orthorhombic beryllium silicon nitride [Pna21], element: Be; r²SCAN, harmonic; lowest zone-center optical phonon frequency from r2SCAN (imaginary modes shown as negative) 304 cm-1; frequency of the top phonon branch at Γ at the r2SCAN level, ignoring LO-TO splitting 953 cm-1; DFT (r2SCAN) frequency of the lowest-lying period-doubling lattice mode (imaginary taken as negative) 204 cm-1; r2SCAN imaginary soft-mode frequency (most negative value, 0 if none) 0 cm-1; maximum phonon energy ħω_max (r²SCAN) 1105 cm-1; mode-averaged phonon frequency ω_avg from the r2SCAN meta-GGA 632 cm-1